Simulation summary

| Crystal | Space group | Functional | Result |
|---|---|---|---|
| In2Ga2AlAs2Sb3 | Cm | B3LYP | unit cell volume 599.7 Å³; number of formula units Z 2 |
| Al4PAs3 | P3m1 | PET-OMat-S (machine-learned potential) | unit cell volume 182.7 Å³; number of atoms in the cell 8 |